When ZrAl₃ intermetallic [Pm-3m] (on the lattice of ZrIr3) is calculated with PET-OMAD-S (machine-learned potential) (remark: without LO-TO splitting), the highest zone-center phonon is 380 cm-1.